Simulation summary

formula & space group & theory & result \\
\hline
face-centered cubic niobium & - & GGA-PBEsol & cell volume V 72.30 Å³; number of atoms in the cell 4 \\
triclinic Co$_3$Ni$_{11}$Na$_3$O$_{28}$ & P1 & r2SCAN+rVV10 & cell volume V (45 atoms) 459.9 Å³ \\